CdZnS2 (space group I-42d) by DFT-HSE06 => theoretical band gap 2.6 eV
Lu7Pd2Te2 (space group Imm2) by r²SCAN, from the optical spectrum => plasma energy of the free electrons 2.14 eV
Mn1 O6 Sr1 Te1 (space group P312, trigonal), element: Li by r²SCAN+U => theoretical band gap once filled with Li 1.67 eV
Au1 Ga1 Ti1 (space group P63/mmc, hexagonal) by DFT-r2SCAN => bulk modulus 133 GPa